Simulation summary

According to GGA-PBEsol, BiInO3 in Cm has a cell volume (Z = 2) of 159.7 Å³.